DFT results

formula, symmetry, functional, EFG Vzz (Br) [×10²¹ V/m²], electric field gradient asymmetry η at the bromine nucleus, absolute value of the nuclear quadrupole coupling constant of bromine [MHz], highest zero-field quadrupole resonance frequency of the Br nuclei [MHz]
TlInPaBr6, P-31c, r²SCAN+rVV10, -8.29, 0.62, 61.9, 32.9